Simulation summary

compound & space group & method & result \\
\hline
LaRuSi$_{3}$ & #107 & r²SCAN & cell volume V 181.2 Å³; number of atoms in the cell 10 \\
AlRu$_{3}$TaZn & #139 & MACE-MPA-0 (machine-learned potential) & volume of the conventional unit cell (24 atoms) 350.1 Å³ \\
BiPdRh & #129 & r²SCAN & conventional cell volume (Z = 2) 112.9 Å³; volume per atom 18.81 Å³ \\
strontium titanate & #167 & HSE06 & volume of the unit cell (hexagonal axes, 30 atoms) 354.3 Å³; volume per atom 11.81 Å³ \\
As$_{2}$Ca$_{2}$Cd & #36 & optB86b-vdW & conventional cell volume (Z = 4) 497.0 Å³ \\
Al$_{2}$CoSi & #139 & r²SCAN & cell volume V 216.5 Å³; number of atoms in the cell 16 \\
Cl$_{2}$ILi & #194 & PBEsol & unit cell volume 211.5 Å³; number of atoms in the cell 8 \\
rock-salt CaS & Fm-3m & r²SCAN & cell volume V 184.8 Å³; number of atoms in the cell 8; volume per atom 23.09 Å³ \\
Ga$_{3}$NP$_{2}$ & #119 & PBEsol & cell volume V 201.9 Å³; number of formula units Z 2; volume per atom 16.82 Å³ \\
hieratite (potassium hexafluorosilicate) & - & PET-OMAD-S (machine-learned potential) & unit-cell volume (36 atoms) 530.8 Å³; volume per atom 14.74 Å³ \\
LuFe2 & P63/mmc & r²SCAN & unit cell volume (Z = 4) 189.2 Å³; volume per atom 15.77 Å³ \\
Cu$_{2}$HgIn$_{2}$Se$_{5}$ & #8 & HSE06 & unit-cell volume 514.7 Å³; number of formula units Z 2; volume per atom 25.73 Å³ \\
InCu2AuSn2 & I4mm & PET-OMat-S (machine-learned potential) & unit cell volume (12 atoms) 240.6 Å³; volume per atom 20.05 Å³ \\
AlLa$_{2}$N$_{5}$Sc$_{2}$ & #160 & r²SCAN & unit-cell volume (hexagonal axes) 400.8 Å³; number of formula units Z 3 \\
Ag$_{2}$AuIn & #139 & PBEsol & cell volume (Z = 2) 142.2 Å³ \\
CoTiV$_{2}$ & #71 & r²SCAN & volume of the unit cell (8 atoms) 104.6 Å³ \\
Cd$_{2}$MgSe$_{3}$ & #44 & r²SCAN & unit-cell volume (12 atoms) 335.3 Å³; volume per atom 27.94 Å³ \\
Zn2AuO3 & C2/m & r²SCAN & volume of the unit cell (Z = 4) 303.1 Å³ \\
scandium oxide & #15 & PBE & unit cell volume (40 atoms) 512.0 Å³ \\
As$_{2}$S$_{6}$Sr$_{3}$ & #161 & optB86b-vdW & conventional cell volume (hexagonal axes) 1633 Å³; number of formula units Z 6 \\
Pb$_{4}$Pt & #125 & PBEsol & unit cell volume 265.1 Å³; number of atoms in the cell 10 \\
Sc24PoTe12S23 & Pmm2 & HSEsol & volume of the conventional unit cell 1475 Å³; number of formula units Z 1 \\
GaSiSbN4 & R3 & PBEsol & unit cell volume (hexagonal axes, 21 atoms) 359.0 Å³; volume per atom 17.09 Å³ \\
AlAs$_{2}$GaGeSi & #31 & r²SCAN & volume of the unit cell 267.7 Å³; number of atoms in the cell 12 \\
CsAg2F3 & Immm & LDA & volume of the unit cell (12 atoms) 207.9 Å³ \\
Ca3PdZn2 & Pnma & r²SCAN & unit cell volume (24 atoms) 624.0 Å³ \\
AsKO$_{8}$P$_{2}$ & #148 & r²SCAN & volume of the unit cell (hexagonal axes) 469.4 Å³; number of formula units Z 3; volume per atom 13.04 Å³ \\
Ga5PAs4 & R3m & r²SCAN & cell volume V (hexagonal axes) 666.7 Å³; number of atoms in the cell 30 \\
HgMn6S7 & I-4m2 & r²SCAN & cell volume (28 atoms) 642.2 Å³ \\
Hf4CN3 & P-3m1 & r²SCAN & volume of the conventional unit cell (8 atoms) 96.48 Å³; volume per atom 12.06 Å³ \\
I$_{5}$MnTi & #12 & r²SCAN+U+rVV10 & conventional cell volume 993.2 Å³; number of formula units Z 4 \\
Pb$_{3}$S$_{3}$Se$_{2}$Sn$_{3}$Te & #8 & PBE & unit cell volume 681.1 Å³; number of atoms in the cell 24 \\